With r²SCAN, we obtain for tetragonal Si2 Ta2 W1 in No. 127 a unit cell volume (10 atoms) of 151.5 Å³.
With r²SCAN, we obtain for cubic Bi2 Cd2 O7 in No. 227 a unit cell volume (88 atoms) of 1220 Å³.
Calculations on tetragonal Al2 Nb3 Tc4 in No. 139 with r²SCAN yield a unit cell volume of 277.2 Å³, a number of formula units Z of 2 and a volume per atom of 15.40 Å³.
Calculations on tetragonal Ag2 Ca1 Ge3 Mg2 in No. 115 with r²SCAN yield a unit cell volume (Z = 1) of 165.8 Å³.
With r²SCAN, we obtain for monoclinic B1 Ni1 Rh1 in No. 12 a volume of the unit cell of 119.4 Å³, a number of atoms in the cell of 12 and a volume per atom of 9.950 Å³.
With r2SCAN+rVV10, we obtain for tetragonal Ag1 Ba1 F1 Po1 in No. 129 a unit cell volume of 204.9 Å³ and a number of formula units Z of 2.
With r²SCAN, we obtain for monoclinic Pt6 Si5 in No. 11 a conventional cell volume (Z = 2) of 337.0 Å³.
Calculations on orthorhombic Cs1 Li4 Rb1 Sb2 in No. 25 with AM05 yield a cell volume of 245.0 Å³ and a number of formula units Z of 1.
Calculations on Hg4Se3S in Cm with r2SCAN+D3(BJ) yield a cell volume V of 858.0 Å³ and a number of atoms in the cell of 32.
With PET-OMAD-S (machine-learned potential), we obtain for CsCl-type LaTl in No. 221 a unit cell volume (Z = 1) of 59.58 Å³.
Calculations on cubic Mn1 Ti3 in No. 225 with optB86b-vdW yield a unit-cell volume (16 atoms) of 237.6 Å³.
With r²SCAN, we obtain for rhombohedral Nb1 O12 Ru1 Sr8 in No. 148 a conventional cell volume (hexagonal axes, Z = 3) of 999.0 Å³ and a volume per atom of 15.14 Å³.
Calculations on monoclinic Al3 Bi1 In3 P5 in No. 8 with HSE yield a cell volume (Z = 2) of 591.8 Å³.
With HSE, we obtain for hexagonal Ba1 Bi1 Ca1 H1 in No. 187 a unit cell volume (4 atoms) of 118.2 Å³.
With SevenNet-0 (machine-learned potential), we obtain for monoclinic Bi1 Lu2 O8 P1 in No. 5 a cell volume (24 atoms) of 289.8 Å³.
With WC, we obtain for LaNbO4 in I41/amd a volume of the conventional unit cell of 393.3 Å³ and a number of atoms in the cell of 24.